| Crystal | Space group | Method | Result |
|---|---|---|---|
| 2H-TaS2 | P63/mmc, no. 194 | DFT-LDA | unit cell volume (6 atoms) 108.5 Å³ |
| CoAgCu2Al6 | P3m1 | r2SCAN meta-GGA | unit cell volume 148.7 Å³; number of atoms in the cell 10 |
| Fe3Ir8 | C2/m | r2SCAN meta-GGA | unit cell volume (Z = 2) 301.6 Å³ |
| KLiS | P4/nmm | PET-OMat-S (machine-learned potential) | unit cell volume (6 atoms) 132.0 Å³; volume per atom 21.99 Å³ |
| SrGa2S4 | Cccm, no. 66 | r2SCAN meta-GGA | unit cell volume 668.4 Å³; number of atoms in the cell 28; volume per atom 23.87 Å³ |
| rock-salt SnSb | Fm-3m, no. 225 | LAK | unit cell volume 249.4 Å³; number of formula units Z 4 |
| TaMo2 | I4/mmm, no. 139 | EAM (force field) | unit cell volume 97.77 Å³; number of formula units Z 2; volume per atom 16.30 Å³ |
| Cu2CdSiTeSe3 | Cm, no. 8 | r2SCAN meta-GGA | unit cell volume 379.7 Å³; number of atoms in the cell 16; volume per atom 23.73 Å³ |
| Hg2Ta3Se6 | P3m1 | r2SCAN+rVV10 | unit cell volume (Z = 1) 255.1 Å³; volume per atom 23.19 Å³ |
| PdAu6 | R-3m, no. 166 | EAM (force field) | unit cell volume (hexagonal axes, Z = 3) 355.1 Å³; volume per atom 16.91 Å³ |
| Pd6InAl | P4/mmm, no. 123 | r2SCAN meta-GGA | unit cell volume 122.1 Å³; number of formula units Z 1 |
| Pt | Fm-3m, no. 225 | SevenNet-l3i5 (machine-learned potential) | unit cell volume (4 atoms) 62.90 Å³ |
| YRh2Zn3 | P6/mmm | vdW-DF-cx | unit cell volume (Z = 1) 97.76 Å³ |
| stannite-type Ag2ZnGeS4 | - | PET-OMAD-S (machine-learned potential) | unit cell volume (16 atoms) 333.8 Å³; volume per atom 20.86 Å³ |
| AuAg4In | Cmmm, no. 65 | r2SCAN+SOC | unit cell volume 215.4 Å³; number of atoms in the cell 12 |
| CuHg2PCl2 | I41/amd | HSE06 hybrid DFT | unit cell volume (Z = 4) 703.7 Å³ |
| rhombohedral GeSe | - | PET-OMat-S (machine-learned potential) | unit cell volume (hexagonal axes, 6 atoms) 143.5 Å³ |
| Zr2C | R-3m, no. 166 | r2SCAN meta-GGA | unit cell volume (hexagonal axes) 156.0 Å³; number of formula units Z 3 |
| V6Rh5Pt | Immm, no. 71 | r2SCAN meta-GGA | unit cell volume (24 atoms) 327.8 Å³ |
| In8Te2Se3S3 | Cm | SevenNet-l3i5+D3(BJ) (machine-learned potential) | unit cell volume 965.2 Å³; number of formula units Z 2 |
| Fr2NaScI6 | Fm-3m, no. 225 | r2SCAN+rVV10 | unit cell volume (Z = 4) 1692 Å³; volume per atom 42.29 Å³ |
| K2CdSiO4 | I-4, no. 82 | vdW-DF3-opt2 | unit cell volume (Z = 2) 250.9 Å³ |
| HoIr2Sn2 | I4/mmm | DFT (PBEsol) | unit cell volume 209.0 Å³; number of formula units Z 2; volume per atom 20.90 Å³ |
| B2 AgMg | Pm-3m, no. 221 | SevenNet-0 (machine-learned potential) | unit cell volume 37.26 Å³; number of formula units Z 1 |
| Ba2ZrO3 | Immm | r2SCAN meta-GGA | unit cell volume (12 atoms) 230.2 Å³; volume per atom 19.18 Å³ |
| W2Co3Al | Cmmm, no. 65 | EAM (force field) | unit cell volume (12 atoms) 164.8 Å³; volume per atom 13.73 Å³ |
| Cs2GeBr6 | Fm-3m, no. 225 | r2SCAN+rVV10 | unit cell volume (36 atoms) 1200 Å³ |
| Fe4Al3GaGe4 | I4mm, no. 107 | SevenNet-l3i5 (machine-learned potential) | unit cell volume (24 atoms) 348.0 Å³ |
| Na2NiCuAs2 | P-6m2, no. 187 | r2SCAN meta-GGA | unit cell volume 118.4 Å³; number of atoms in the cell 6 |
| Mo2Ru | Cmme | SevenNet-l3i5 (machine-learned potential) | unit cell volume (12 atoms) 184.9 Å³; volume per atom 15.41 Å³ |
| ZrCu2SiGe | Cmcm, no. 63 | r2SCAN meta-GGA | unit cell volume (20 atoms) 296.4 Å³; volume per atom 14.82 Å³ |
| LaYRhNi | Amm2, no. 38 | PET-OMat-S (machine-learned potential) | unit cell volume (8 atoms) 176.2 Å³ |